r²SCAN+rVV10 run on barium strontium gallium arsenide (Ba2SrGa2As4) (C2/m) finished: VBM-referenced center of mass of the occupied As 4s partial DOS = -10.22 eV, As 4p electron count per atom (filled states) = 4.3, VBM-referenced center of mass of the occupied As 4p partial DOS = -2.18 eV
r²SCAN+rVV10 run on francium cerium silver telluride (Fr2CeAg2Te4) (C2/m) finished: VBM-referenced center of mass of the occupied Te 5s partial DOS = -10.67 eV, Te 5p electron count per atom (filled states) = 4.7, VBM-referenced center of mass of the occupied Te 5p partial DOS = -1.98 eV
r²SCAN+rVV10 run on Si2TeSe3 (Cm) finished: VBM-referenced center of mass of the occupied Se 4p partial DOS = -2.66 eV